Computed values

DFT-r2SCAN gives La<sub>2</sub>CuZn<sub>2</sub> (C2/m) an interband imaginary permittivity ε″ at 0.5 eV of 84, an interband imaginary permittivity ε″ at 0.75 eV of 63, an interband imaginary permittivity ε″ at 1 eV of 46, an interband imaginary permittivity ε″ at 1.25 eV of 37, an interband imaginary permittivity ε″ at 1.5 eV of 30 and an interband imaginary permittivity ε″ at 2 eV of 20.